According to r2SCAN meta-GGA, Y4Cu3Au (Pmm2, orthorhombic) has a volume-normalized absorption cross section of a small nanosphere in water (400–700 nm) of 29 μm²/μm³ and a volume-normalized absorption cross section of a small nanosphere in water (700–1350 nm) of 5.8 μm²/μm³.
At the r2SCAN meta-GGA level, Sc6GeAs5 (C2/m, monoclinic) shows a volume-normalized absorption cross section of a small nanosphere in water (400–700 nm) of 14 μm²/μm³ and a volume-normalized absorption cross section of a small nanosphere in water (700–1350 nm) of 8.1 μm²/μm³.
At the r2SCAN meta-GGA level, LaRuIn2 (Cmcm, orthorhombic) shows a volume-normalized absorption cross section of a small nanosphere in water (400–700 nm) of 13 μm²/μm³ and a volume-normalized absorption cross section of a small nanosphere in water (700–1350 nm) of 7.4 μm²/μm³.
According to r2SCAN meta-GGA, MgZn2Ga (P4/mmm, tetragonal) has a volume-normalized absorption cross section of a small nanosphere in water (400–700 nm) of 4.6 μm²/μm³ and a volume-normalized absorption cross section of a small nanosphere in water (700–1350 nm) of 1.8 μm²/μm³.
At the r2SCAN meta-GGA level, Ag3Au2Zn3 (Pmmm, orthorhombic) shows a volume-normalized absorption cross section of a small nanosphere in water (400–700 nm) of 20 μm²/μm³ and a volume-normalized absorption cross section of a small nanosphere in water (700–1350 nm) of 1.1 μm²/μm³.
According to r2SCAN meta-GGA, Y2Ga9Al (P4/mmm) has a volume-normalized absorption cross section of a small nanosphere in water (400–700 nm) of 6.6 μm²/μm³ and a volume-normalized absorption cross section of a small nanosphere in water (700–1350 nm) of 1.9 μm²/μm³.
At the r2SCAN meta-GGA level, WFeRuZn (F-43m, cubic) shows a volume-normalized absorption cross section of a small nanosphere in water (400–700 nm) of 8.1 μm²/μm³ and a volume-normalized absorption cross section of a small nanosphere in water (700–1350 nm) of 3.7 μm²/μm³.
At the r2SCAN meta-GGA level, ZrPtGe (Pnma, orthorhombic) shows a volume-normalized absorption cross section of a small nanosphere in water (400–700 nm) of 11 μm²/μm³ and a volume-normalized absorption cross section of a small nanosphere in water (700–1350 nm) of 3.1 μm²/μm³.
At the r2SCAN meta-GGA level, Sr2PdZnN (P21/m, monoclinic) shows a volume-normalized absorption cross section of a small nanosphere in water (400–700 nm) of 20 μm²/μm³ and a volume-normalized absorption cross section of a small nanosphere in water (700–1350 nm) of 11 μm²/μm³.
At the r2SCAN meta-GGA level, Sc5AgAl4 (P4/mmm, tetragonal) shows a volume-normalized absorption cross section of a small nanosphere in water (400–700 nm) of 16 μm²/μm³ and a volume-normalized absorption cross section of a small nanosphere in water (700–1350 nm) of 4.3 μm²/μm³.
According to r2SCAN meta-GGA, Li2MgTl (Fm-3m) has a volume-normalized absorption cross section of a small nanosphere in water (400–700 nm) of 11 μm²/μm³ and a volume-normalized absorption cross section of a small nanosphere in water (700–1350 nm) of 6.4 μm²/μm³.
At the r²SCAN+rVV10 level, InGa2Te4 (I-42m) shows a volume-normalized absorption cross section of a small nanosphere in water (400–700 nm) of 7.3 μm²/μm³ and a volume-normalized absorption cross section of a small nanosphere in water (700–1350 nm) of 8.9 μm²/μm³.
At the r2SCAN meta-GGA level, Sr2Rh2Sn (Fdd2, orthorhombic) shows a volume-normalized absorption cross section of a small nanosphere in water (400–700 nm) of 20 μm²/μm³ and a volume-normalized absorption cross section of a small nanosphere in water (700–1350 nm) of 6.2 μm²/μm³.
According to r2SCAN meta-GGA, Y6C2NSe3 (C2/m, monoclinic) has a volume-normalized absorption cross section of a small nanosphere in water (400–700 nm) of 11 μm²/μm³ and a volume-normalized absorption cross section of a small nanosphere in water (700–1350 nm) of 8.1 μm²/μm³.
According to r2SCAN meta-GGA, ScPt5Sb (P4/mmm, tetragonal) has a volume-normalized absorption cross section of a small nanosphere in water (400–700 nm) of 9.6 μm²/μm³ and a volume-normalized absorption cross section of a small nanosphere in water (700–1350 nm) of 2.2 μm²/μm³.
At the r2SCAN meta-GGA level, Ca3Y4S8 (C2/m, monoclinic) shows a volume-normalized absorption cross section of a small nanosphere in water (400–700 nm) of 2.5 μm²/μm³ and a volume-normalized absorption cross section of a small nanosphere in water (700–1350 nm) of 29 μm²/μm³.
According to r2SCAN meta-GGA, NbFe4Co (F-43m) has a volume-normalized absorption cross section of a small nanosphere in water (400–700 nm) of 12 μm²/μm³ and a volume-normalized absorption cross section of a small nanosphere in water (700–1350 nm) of 3.4 μm²/μm³.
At the r2SCAN meta-GGA level, La3YGe2C (Immm, orthorhombic) shows a volume-normalized absorption cross section of a small nanosphere in water (400–700 nm) of 15 μm²/μm³ and a volume-normalized absorption cross section of a small nanosphere in water (700–1350 nm) of 5.9 μm²/μm³.
According to r2SCAN meta-GGA, YPd5Au2 (Pbam, orthorhombic) has a volume-normalized absorption cross section of a small nanosphere in water (400–700 nm) of 17 μm²/μm³ and a volume-normalized absorption cross section of a small nanosphere in water (700–1350 nm) of 4.5 μm²/μm³.
According to r2SCAN meta-GGA, YFeRh4Ga2 (P4/mmm) has a volume-normalized absorption cross section of a small nanosphere in water (400–700 nm) of 10 μm²/μm³ and a volume-normalized absorption cross section of a small nanosphere in water (700–1350 nm) of 3.8 μm²/μm³.
According to r2SCAN meta-GGA, Ti4CrIr3 (P4/mmm, tetragonal) has a volume-normalized absorption cross section of a small nanosphere in water (400–700 nm) of 9.8 μm²/μm³ and a volume-normalized absorption cross section of a small nanosphere in water (700–1350 nm) of 4.6 μm²/μm³.
According to r2SCAN meta-GGA, ScZr5 (Cmmm) has a volume-normalized absorption cross section of a small nanosphere in water (400–700 nm) of 16 μm²/μm³ and a volume-normalized absorption cross section of a small nanosphere in water (700–1350 nm) of 4.7 μm²/μm³.
According to r2SCAN meta-GGA, Sc3Pd2Ag (P4/mmm, tetragonal) has a volume-normalized absorption cross section of a small nanosphere in water (400–700 nm) of 31 μm²/μm³ and a volume-normalized absorption cross section of a small nanosphere in water (700–1350 nm) of 7.1 μm²/μm³.
According to r2SCAN meta-GGA, LaMg2PtGa (I4mm, tetragonal) has a volume-normalized absorption cross section of a small nanosphere in water (400–700 nm) of 24 μm²/μm³ and a volume-normalized absorption cross section of a small nanosphere in water (700–1350 nm) of 5.2 μm²/μm³.
At the r2SCAN meta-GGA level, Mg4Pd3Sn8 (P-4m2, tetragonal) shows a volume-normalized absorption cross section of a small nanosphere in water (400–700 nm) of 12 μm²/μm³ and a volume-normalized absorption cross section of a small nanosphere in water (700–1350 nm) of 3.3 μm²/μm³.
According to r2SCAN meta-GGA, Y2PdPt (Pmn21, orthorhombic) has a volume-normalized absorption cross section of a small nanosphere in water (400–700 nm) of 19 μm²/μm³ and a volume-normalized absorption cross section of a small nanosphere in water (700–1350 nm) of 6.9 μm²/μm³.
According to r2SCAN meta-GGA, Pd5In2Bi (I4/mmm, tetragonal) has a volume-normalized absorption cross section of a small nanosphere in water (400–700 nm) of 23 μm²/μm³ and a volume-normalized absorption cross section of a small nanosphere in water (700–1350 nm) of 4.7 μm²/μm³.
At the r2SCAN meta-GGA level, TaNb6In (Pm-3, cubic) shows a volume-normalized absorption cross section of a small nanosphere in water (400–700 nm) of 13 μm²/μm³ and a volume-normalized absorption cross section of a small nanosphere in water (700–1350 nm) of 3.3 μm²/μm³.
At the r2SCAN meta-GGA level, La3Mg7Sn4 (C2/m, monoclinic) shows a volume-normalized absorption cross section of a small nanosphere in water (400–700 nm) of 14 μm²/μm³ and a volume-normalized absorption cross section of a small nanosphere in water (700–1350 nm) of 4.7 μm²/μm³.
At the r2SCAN meta-GGA level, Y2Ni2Cu (Immm, orthorhombic) shows a volume-normalized absorption cross section of a small nanosphere in water (400–700 nm) of 15 μm²/μm³ and a volume-normalized absorption cross section of a small nanosphere in water (700–1350 nm) of 5.8 μm²/μm³.
According to r2SCAN meta-GGA, Sr3Mg2Au3Sn (Amm2, orthorhombic) has a volume-normalized absorption cross section of a small nanosphere in water (400–700 nm) of 28 μm²/μm³ and a volume-normalized absorption cross section of a small nanosphere in water (700–1350 nm) of 6.3 μm²/μm³.
According to r2SCAN meta-GGA, MoAl (P4/nmm, tetragonal) has a volume-normalized absorption cross section of a small nanosphere in water (400–700 nm) of 5.2 μm²/μm³ and a volume-normalized absorption cross section of a small nanosphere in water (700–1350 nm) of 4.0 μm²/μm³.